| compound | space group | system | functional | HSE06 mean hole effective mass mh* [m₀] |
|---|---|---|---|---|
| Cd4Te3S | P3m1 | - | HSE06 with spin-orbit coupling where it matters, averaged at 300 K, over all directions | 0.35 |
| tetragonal germanium diselenide | I-42d | carriers: holes | HSE06 with spin-orbit coupling where it matters, averaged at 300 K, over all directions | 0.752 |